{"compound": "CaNi6Zn6", "space_group": "Immm", "method": "DFT-r2SCAN", "L*": 81, "a* coordinate in CIELAB color space": 1, "CIELAB b*": 9, "CIE 1976 a,b chroma": 9}
{"compound": "La2Ag4ZnGa3", "space_group": "P-4m2, tetragonal", "method": "DFT-r2SCAN", "first-neighbor distance r(Ag–Ga) [Å]": 2.53, "first-neighbor distance r(Ag–Zn) [Å]": 2.60, "first-neighbor distance r(La–Ga) [Å]": 3.40}
{"compound": "Tb2GeTaN5", "space_group": "Cmc21, orthorhombic", "method": "DFT-r2SCAN", "ΔE(VB1–VB2) [eV]": 0.03}
{"compound": "TaWO4", "space_group": "Cm, monoclinic", "system": "ultrathin sheet, 2L", "method": "rVV10", "cleavage energy [J m-2]": 0.5}
{"compound": "UO2Cl2", "space_group": "Pnma, orthorhombic", "system": "H_i defect", "method": "r2SCAN with HSE06 band edges", "number of unpaired electrons per defect of charge +1": 0.00, "number of unpaired electrons per defect of charge 0": 1}
{"compound": "BiCoSbO6", "space_group": "P42nm, tetragonal", "method": "r2SCAN+U", "remark": "without LO-TO splitting", "top zone-centre optical mode [cm^-1]": 728}
{"compound": "Bi3AlO", "space_group": "Pm-3m, cubic", "method": "MACE-MPA-0 (machine-learned potential)", "atomic volume [Å^3/atom]": 26}
{"compound": "Pd8GeBi2", "space_group": "Immm, orthorhombic", "method": "DFT-r2SCAN", "imaginary part of the interband dielectric function at 0.5 eV": 62, "imaginary part of the interband dielectric function at 0.75 eV": 41, "imaginary part of the interband dielectric function at 1 eV": 35, "imaginary part of the interband dielectric function at 1.25 eV": 28, "imaginary part of the interband dielectric function at 1.5 eV": 23, "imaginary part of the interband dielectric function at 2 eV": 16}
{"compound": "TiRuP", "space_group": "P-62m, hexagonal", "method": "DFT (LDA)", "density of states N(E) averaged over approximately EF ± 0.2 eV [states/eV per atom]": 0.765}
{"compound": "Y3CuTe2", "space_group": "C2/m, monoclinic", "method": "r2SCAN+rVV10", "copper electric field gradient (Vzz) [×10²¹ V/m²]": -1.36, "Cu-site field-gradient asymmetry parameter": 0.02, "magnitude of e²qQ/h at the Cu site [MHz]": 7.22, "highest Cu NQR frequency [MHz]": 3.61}
{"compound": "ordered Ga0.5Al0.5N", "space_group": "R-3m, rhombohedral", "system": "uniaxially strained by +1.6% along [11-20]", "method": "DFT-r2SCAN", "atomic volume [Å^3/atom]": 9}
{"compound": "CsRbSnS3", "space_group": "C2/m, monoclinic", "method": "DFT-HSE06", "calculated energy gap [eV]": 3.5}